Calculated properties

r2SCAN gives YScCTe (P-6m2) an interband part of Im ε(ω) at a photon energy of 0.5 eV of 4.5, an interband part of Im ε(ω) at a photon energy of 0.75 eV of 1.0, an interband part of Im ε(ω) at a photon energy of 1 eV of 5.8, an interband part of Im ε(ω) at a photon energy of 1.25 eV of 7.6, an interband part of Im ε(ω) at a photon energy of 1.5 eV of 9.6 and an interband part of Im ε(ω) at a photon energy of 2 eV of 11.
r2SCAN predicts that Mo₄V₅Nb (P4/mmm) (remark: metallic, and in good metals electrons carry most of the heat) has a bulk-to-shear modulus ratio of 4.93, a compressional wave velocity of 5.79 km s⁻¹, a transverse acoustic velocity of 2.31 km s⁻¹, an average sound velocity of 2.62 km s⁻¹, a Debye temperature (ΘD) of 320 K and a minimum phonon thermal conductivity of 0.97 W m⁻¹ K⁻¹.
r2SCAN predicts that Au₆PdMg (P6̄m2) has a reflectance at 450 nm of 54 %, a reflectance at 550 nm of 61 %, a reflectance at 633 nm of 68 % and a reflectance at 650 nm of 69 %.
r2SCAN predicts that Cu₂ScLa (P4/mmm) has a minimum optical phonon frequency ω_min at the Γ point (imaginary modes negative) of 73.69 cm⁻¹.
r2SCAN predicts that Rh₂FeB (Pnma) has a ΔEf of -0.30 eV/atom.
r²SCAN+rVV10 predicts that the (100) surface of ZrSnBi (P4/nmm) (ending in half a plane of ZrSnBi over ZrSnBi) has an average surface stress (fxx + fyy)/2 (positive in tension) of 1.2 N/m.
r²SCAN+rVV10 predicts that GeS (P6₃mc) has a specific heat at constant volume at 298 K of 0.438 J/(g K).
r²SCAN+U gives V₂CaO₅ (Pmmn) a bulk elastic modulus of 80 GPa.
r2SCAN predicts that GaCaSrGeN (P2₁/m) has an rms displacement of Sr along the a axis at 298 K of 0.100 Å, a Sr rms displacement from equilibrium along b, ⟨u_b²⟩^(1/2), at 298 K of 0.096 Å, an rms displacement of Sr along c at 298 K of 0.093 Å, an rms displacement of Ca along the a axis at 298 K of 0.085 Å, a Ca rms displacement from equilibrium along b, ⟨u_b²⟩^(1/2), at 298 K of 0.099 Å and an rms displacement of Ca along c at 298 K of 0.094 Å.
r²SCAN+rVV10 gives Ga₄Co₂Sc (R3̄m) a ΔEf of -0.35 eV/atom.
r2SCAN predicts that FePSe (P2₁/c) (at a temperature of 600 K) has a frequency at which the normalised accumulated lattice thermal conductivity reaches 50% of 110 cm⁻¹ and a frequency at which the normalised accumulated lattice thermal conductivity reaches 90% of 248 cm⁻¹.
r²SCAN+rVV10 gives ZrY₂Tl₂Se₆ (C2/m) a zz component of the Tl electric-field-gradient tensor in its principal axis system of -6.91 ×10²¹ V/m², an electric field gradient asymmetry η at the thallium nucleus of 0.03, a zz component of the Y electric-field-gradient tensor in its principal axis system of 0.58 ×10²¹ V/m², an electric field gradient asymmetry η at the yttrium nucleus of 0.38, a zz component of the Zr electric-field-gradient tensor in its principal axis system of -1.08 ×10²¹ V/m² and an electric field gradient asymmetry η at the zirconium nucleus of 0.51.